{"compound": "Cd4SeS3", "space_group": "R3m, No. 160", "system": "F_{Se}, in the growth limit that most favours this defect", "method": "r2SCAN+rVV10 with HSE06 band edges", "formation energy (EF = Eg/2) [eV]": 0.49}
{"compound": "Nb2GaC MAX phase", "space_group": "P6_3/mmc, No. 194", "method": "PET-OMAD-S (machine-learned potential)", "mean atomic volume [Å³/atom]": 14.2}
{"compound": "cubic HfO2", "space_group": "Fm-3m, No. 225", "system": "V_{O}×, O-rich chemical potentials", "method": "r²SCAN", "remark": "Another defect let the crystal relax to a form that is 6 meV per atom lower, so the crystal is unstable at 0 K, and these numbers are for the undistorted form", "formation energy E_f [eV]": 6.44}
{"compound": "CsRb2CdH5", "space_group": "I4/mcm, No. 140", "system": "Cs_{i}, chemical potential limit: equilibrium with host decomposition phases", "method": "r2SCAN with HSE06 band edges", "defect formation energy of the +1 charge state for EF at the valence band edge [eV]": -0.09, "defect formation energy of the 0 charge state for EF at the valence band edge [eV]": 3.17, "defect formation energy of the -1 charge state for EF at the valence band edge [eV]": 7.27}
{"compound": "Sc2Ti", "space_group": "P6/mmm, No. 191", "method": "optB86b-vdW", "D_calc [g/cc]": 3.69, "energy relative to competing phases [meV per atom]": 143, "Fermi-level density of states [per eV per atom]": 1.68}
{"compound": "Ca3Mg11", "space_group": "Immm, No. 71", "method": "r²SCAN", "remark": "metallic, and in good metals electrons carry most of the heat", "bulk-to-shear modulus ratio": 2.49, "longitudinal wave speed cL [km/s]": 5.29, "transverse wave speed cT [km/s]": 2.71, "average sound velocity [km/s]": 3.03, "Debye temperature θD [K]": 300, "κL,min [W/m·K]": 0.66}
{"compound": "Pd3CoPtNi5", "space_group": "Pm, No. 6", "method": "r²SCAN", "net magnetization [Bohr magnetons per atom]": 0.73}
{"compound": "La2Ru", "space_group": "Pnma, No. 62", "method": "r²SCAN", "ρλ along the worst axis [×10⁻¹⁶ Ω m²]": 61.8}
{"compound": "AgCrHfS4", "space_group": "Imma, No. 74", "method": "r²SCAN", "electron effective mass [m_0]": 0.60}
{"compound": "ErPS4", "space_group": "I41/acd", "method": "r2SCAN shifted to the HSE06 gap", "remark": "4f levels left out", "energy at which direct absorption first reaches 1 per micrometre [eV]": 3.27, "theoretical absorption threshold measured from the band-gap energy [eV]": 0.08, "energy at which direct absorption first reaches 10 per micrometre [eV]": 4.16, "589 nm absorption coefficient due to k-conserving transitions [per μm]": 0.00, "ideal solar cell efficiency η (thickness L = 0.5 μm, direct absorption) [%]": 2.2}
{"compound": "SrPtIn", "space_group": "Pnma", "method": "r²SCAN", "mean atomic volume [Å³/atom]": 24.5}
{"compound": "Sr2Zn2As3", "space_group": "C2/m, No. 12", "system": "Te_{As}, Wyckoff 4i, x = 0.35, y = 0, z = 0.71, growth conditions giving the defect its lowest formation energy", "method": "r2SCAN with HSE06 band edges", "defect formation energy of the +1 charge state for EF at the valence band edge [eV]": 1.03, "defect formation energy of the 0 charge state for EF at the valence band edge [eV]": 1.67}
{"compound": "Ti5TaRh4", "space_group": "P4/mmm, No. 123", "method": "r²SCAN", "DOS at EF with SOC [per eV per atom]": 0.92, "E_coh (SOC) [eV/atom]": 5.83}
{"compound": "C49 TiSi2", "space_group": "Cmcm, No. 63", "method": "r²SCAN", "remark": "without LO-TO splitting", "highest optical phonon frequency at Γ [cm^-1]": 474}
{"compound": "ReOF3", "space_group": "P42/mnm", "method": "r2SCAN+rVV10", "interband ε2 at 3 eV": 0.45, "interband ε2 at 5 eV": 1.9}
{"compound": "NiPt2Ag", "space_group": "R-3m, No. 166", "method": "r²SCAN", "magnetization [T]": 0.28, "spin polarization at the Fermi level [%]": -43}